DFT results

- Si-N glass (42 at.% N, balance Si, mass density 2.467 g cm⁻³): r2SCAN+rVV10 (remark: a learned potential made the glass) Young's modulus 166.815 GPa, mean coordination 3.523, mean bond length 1.939 Å, formation energy -0.645 eV/atom, pressure -4.711 GPa